Computed values

r2SCAN meta-GGA gives Heusler Rh2CuSn [Fm-3m] an rms Fermi velocity of 6.11 10⁵ m/s, a ħω_p,a of 5.15 eV, a b-axis plasma frequency of 5.15 eV and a ħω_p,c of 5.15 eV.
r2SCAN meta-GGA gives InCu2RuSc4 [R-3m, no. 166] a volume-specific absorption cross-section σ_abs/V of a small sphere in H₂O (400–700 nm) of 17 μm²/μm³ and a volume-specific absorption cross-section σ_abs/V of a small sphere in H₂O (700–1350 nm) of 9.0 μm²/μm³.